Calculated properties

crystal; space group; theory; magnetic moment per formula unit [μB]
HgTiO3; R3c; r2SCANh; 0.00